Computed values

Calculations on Ge2Se3S [Cm] with r²SCAN+rVV10 (remark: elastically unstable) yield a stiffness coefficient c44 of 0.0 GPa, a stiffness coefficient c55 of 2.7 GPa, a stiffness coefficient c66 of 2.6 GPa, a stiffness coefficient c15 of -2.5 GPa, a stiffness coefficient c25 of 2.3 GPa and a stiffness coefficient c35 of 2.5 GPa.
With r²SCAN+SOC, we obtain for holes in Bi3NbO7 [C2221] a thermoelectric power at 300 K and a carrier density of 1e+18 cm⁻³ of 694 uV/K, a thermoelectric power at 300 K and a carrier density of 1e+19 cm⁻³ of 496 uV/K, a thermoelectric power at 300 K and a carrier density of 1e+20 cm⁻³ of 302 uV/K and a thermoelectric power at 300 K and a carrier density of 1e+21 cm⁻³ of 123 uV/K.
With SOGGA, we obtain for tetragonal CrIr₂Zn intermetallic [P4/mmm, #123] a theoretical E_gap of 0.00 eV.
With DFT-r2SCAN, we obtain for trigonal ScMg₂Au₃ intermetallic [P-3m1, #164] a bare Drude plasma energy of 5.61 eV, a minimum principal-axis bare plasma energy ħω_p,min of 5.56 eV, a lowest plasmon energy ħω_pl of 10.89 eV, a plasmonic figure of merit −ε′/ε″ at 633 nm of 1.3, a fraction of incident sunlight absorbed by an opaque specimen of 24 % and a visible light transmittance of a 10 nm film of 37 %.
With r²SCAN+rVV10, we obtain for trigonal CsPbAsBr₆ [P312, #149] an E above hull of 99 meV/atom, a cohesive energy of 2.73 eV per atom, a volumetric mass density of 4.07 g/cm3 and a formation energy E_f calculated with spin–orbit coupling (SOC) of -0.934 eV per atom.
Calculations on rhombohedral Sc₂Pd₆Ga intermetallic [R-3m, #166] with DFT-r2SCAN yield a number of electrons in occupied 3d states per Sc atom of 1.6, a barycentre of the filled part of the Sc 3d band referenced to the Fermi energy of -2.52 eV, a number of electrons in occupied 4d states per Pd atom of 9.3, a barycentre of the filled part of the Pd 4d band referenced to the Fermi energy of -3.17 eV, a number of electrons in occupied 4s states per Ga atom of 1.2 and a barycentre of the filled part of the Ga 4s band referenced to the Fermi energy of -7.42 eV.
Calculations on BaCo2(PO4)2 [R-3] with r²SCAN+U yield a stiffness coefficient c11 of 201 GPa, a stiffness coefficient c12 of 76.0 GPa, a stiffness coefficient c13 of 44.3 GPa, a stiffness coefficient c33 of 75.8 GPa, a stiffness coefficient c44 of 43.4 GPa and a stiffness coefficient c14 of -7.4 GPa.
Calculations on rhombohedral yttrium nickel aluminum germanide YNiAl₄Ge₂ [R-3m, #166] with DFT-r2SCAN yield a formation enthalpy of -0.56 eV per atom.
With DFT-r2SCAN, we obtain for monoclinic MnPt₃Ga₂ intermetallic [C2/m, #12] a theoretical electronic band gap Eg with SOC included of 0.00 eV.
Calculations on triclinic gadolinium molybdenum oxide Gd₂Mo₄O₁₅ [P-1, #2] with DFT-HSE06 yield a theoretical E_gap of 3.81 eV.
Calculations on monoclinic Sr₂InIO₆ [C2/m, #12] with DFT-HSE06 yield a theoretical Eg^dir of 2.75 eV, a theoretical electronic band gap Eg with SOC included of 1.86 eV and a theoretical direct band gap with SOC of 2.68 eV.
With r²SCAN+rVV10, we obtain for tetragonal rubidium potassium tantalum selenide Rb₂KTaSe₄ [I-42m, #121] a Vzz(Se) of 1.51 ×10²¹ V/m² and a Se-site field-gradient asymmetry parameter of 0.23.
With DFT-r2SCAN, we obtain for trigonal BiRhTeO₆ [P-31c, #163] a mean atomic volume of 13.1 Å³ per atom.
With DFT-r2SCAN, we obtain for orthorhombic SrIrIn₆ intermetallic [Pmma, #51] a plasma frequency ωp of 3.58 eV, a root-mean-square Fermi velocity of 6.91 ×10⁵ m/s, a resistivity–mean free path product (ρλ) of 27.9 ×10⁻¹⁶ Ω m², a lowest free-carrier plasma energy of 3.08 eV, a largest principal plasma frequency of 4.16 eV and a ρ × λ (best axis) of 22.3 ×10⁻¹⁶ Ω m².
Calculations on orthorhombic ordered CrSBr₀.₅Cl₀.₅ [Pmm2, #25] with r²SCAN+rVV10 shifted to the HSE06 gap yield a theoretical energy difference ΔE (absorption onset minus band gap) of 0.01 eV, an absorption threshold for vertical transitions at α = 10 μm⁻¹ of 2.10 eV and a photovoltaic efficiency limit of a 0.5 μm film from direct optical transitions of 26.3 %.
Calculations on monoclinic cobalt tin tantalum selenide Co₂SnTa₄Se₁₂ [C2/m, #12] with r²SCAN+rVV10 yield a Fermi-level DOS projected onto Co 3d orbitals (per eV per Co atom) of 0.093, a Fermi-level DOS projected onto Sn 5s orbitals (per eV per Sn atom) of 0.070, a Fermi-level DOS projected onto Sn 5p orbitals (per eV per Sn atom) of 0.088, a Fermi-level DOS projected onto Ta 5d orbitals (per eV per Ta atom) of 0.17 and a Fermi-level DOS projected onto Se 4p orbitals (per eV per Se atom) of 0.059.